Y2SeO6 (I-42m) by revTPSS → volume of the conventional unit cell 245.5 Å³, number of formula units Z 2, volume per atom 13.64 Å³
LiMgN (F-43m) by DFT (LDA) → volume of the conventional unit cell (12 atoms) 118.5 Å³